Calculated properties

compound; symmetry; system; theory; remark; result; experiment
CoSi(BO3)2; R-3; -; r2SCAN+U; -; "mean Bader basin volume (Co) 9.1 Å³; mean Bader basin volume (Si) 2.5 Å³; mean Bader basin volume (B) 1.4 Å³; mean Bader basin volume (O) 11.3 Å³"; -
InGaSTe; P1; -; HISS; -; theoretical band gap 1.6 eV; -
tetragonal RuIrGeSi; P4mm; -; PET-OMat-S (machine-learned potential); -; "elastic constant C11 385.1 GPa; elastic constant C12 103.5 GPa; elastic constant C13 135.2 GPa; elastic constant C33 341.1 GPa; elastic constant C44 -18.91 GPa"; -
monoclinic Ni3Co2Te8; C2/m; -; r2SCAN; -; net magnetic moment 0.0 μB per atom; -
monoclinic Ag5Al3; C2/m; -; HSE06; -; formation energy -0.1 eV per atom; -
monoclinic CuSeO4; P21/m; -; r2SCAN; -; "energy above hull 13 meV/atom; cohesive energy 3.64 eV/atom; density 4.69 g/cm³"; -
hexagonal BaPt4B; P6/mmm; -; r2SCAN; -; field gradient's asymmetry (B) 0.00; -
monoclinic Sr12Au5N2; C2/m; -; r2SCAN; -; states at Fermi level with spin-orbit coupling 0.40 per eV per atom; -
MgWN2; P63/mmc; -; r2SCAN; -; "shear modulus 214 GPa; Young's modulus 512 GPa"; -
tetragonal CaPdAu6; P4/mmm; -; r2SCAN; -; states at the Fermi level 0.35 per eV per atom; -
monoclinic YSbS3; P21/m; Zr_{Y}; HSE06; -; "transition level above valence band (+1/0) 1.36 eV; transition level below conduction band (+1/0) 0.02 eV"; -
tetragonal Ca2RhPt3Sn4; P-4m2; -; r2SCAN; -; "electrons per atom (filled shells, Rh 4d) 8.5; band centre from the Fermi level (filled shells, Rh 4d) -2.46 eV; electrons per atom (filled shells, Pt 5d) 9.1; band centre from the Fermi level (filled shells, Pt 5d) -3.72 eV; electrons per atom (filled shells, Sn 5s) 1.5; band centre from the Fermi level (filled shells, Sn 5s) -8.00 eV"; -
hexagonal GaTe; P63/mmc; +1.2% [1-100] uniaxial strain; r2SCAN+D3(BJ); -; "lattice constant a 4.102 Å; lattice constant c 16.96 Å; density 5.340 g/cm³; mean distance to the nearest neighbour 2.546 Å; shortest distance from Te to its first shell of neighbours 2.666 Å; longest distance from Te to its first shell of neighbours 2.675 Å"; "unstrained GaTe (GaS type, P63/mmc): a = 4.06, c = 16.96 Å; unstrained GaTe (monoclinic, C2/m): density = 5.44 g/cm³"
trigonal Cr3SBr4Cl3; P3m1; -; r2SCAN+U+rVV10; -; "mean Bader basin volume (Cr) 9.8 Å³; mean Bader basin volume (S) 26.5 Å³; mean Bader basin volume (Br) 29.9 Å³; mean Bader basin volume (Cl) 27.3 Å³"; -
tetragonal NiPd4Al5; P4/mmm; -; r2SCAN; -; volume 14 Å³ per atom; -
(010)-oriented orthorhombic Mg2HgS3 surface; Fdd2; film 12.1 angstroms in thickness; PBEsol; -; surface electron affinity 4.3 eV; -
chalcopyrite BeSiAs2; -; V_{Be}, Δμ at the growth limit of lowest defect ΔHf; r2SCAN with HSE06 band edges; -; "formation energy with Fermi level at valence band top (charge +2) 2.57 eV; formation energy with Fermi level at valence band top (charge 0) 2.34 eV; formation energy with Fermi level at valence band top (charge -1) 2.61 eV; formation energy with Fermi level at valence band top (charge -2) 3.27 eV"; -
Nb3Sn on InP(110); -; -; r2SCAN with HSE06 band edges; this method failed its lab check; "electron barrier 0.40 eV; hole barrier 0.94 eV"; -
(110)-oriented tetragonal Nb5Ru3 surface; P4/mmm; film 11.2 angstroms in thickness; WC; -; density of states within about 0.2 eV of the Fermi level 1.021 states/eV per atom; -
tetragonal Rh5Zn2InB2; P4/mbm; -; r2SCAN; -; "quadrupole coupling size (In) 30.2 MHz; highest NQR line (In) 5.03 MHz; field gradient Vzz (B) 0.52 ×10²¹ V/m²; field gradient's asymmetry (B) 0.37; quadrupole coupling size (B) 0.514 MHz; highest NQR line (B) 0.263 MHz"; -
orthorhombic ZnBeTe2; Pmn21; V_{Te}, Wyck. 2a, frac. coords. 0 0.1 0.38; DD-RSH-CAM; further charges may be stable; "transition level above valence band (+2/0) 0.52 eV; transition level below conduction band (+2/0) 2.35 eV; transition level above valence band (0/-2) 1.96 eV; transition level below conduction band (0/-2) 0.91 eV"; -
monoclinic Li4ZrS4; C2/m; -; r2SCAN; -; "energy above hull 39 meV/atom; cohesive energy 4.27 eV/atom; density 2.37 g/cm³"; -
cubic ScHfRuNi; F-43m; -; PBEsol; -; density of states within about 0.4 eV of the Fermi level 0.646 states/eV per atom; -
monoclinic K2PbNiO4; C2; -; r2SCAN+U; -; "Curie temperature 9.0 K; mean field temperature 11 K; Curie Weiss temperature 11 K; magnon bandwidth 4.9 meV; spin wave stiffness 15 meV Å²; exchange stiffness 0.10 pJ/m"; -